DFT results

Y3Ni7Zn2 (space group R-3m) by r²SCAN → unscreened intraband plasma energy 2.90 eV, minimum principal-axis bare plasma energy ħω_p,min 2.28 eV, energy of the lowest-lying plasmon 13.20 eV, quasi-static Q_LSPR (−ε_1/ε_2) at 633 nm 0.41, solar-weighted absorptance of an optically thick sample 36 %, T_lum (film thickness 10 nm) 25 %